Calculated properties

Crystal	Space group	Theory	Result
Au₄Ag₃	Immm	EAM (force field)	unit cell volume (14 atoms) 234.6 Å³; volume per atom 16.76 Å³
As₃InS₃Se₃	R3m	PBE+D3(BJ)	unit cell volume (hexagonal axes) 649.1 Å³; number of atoms in the cell 30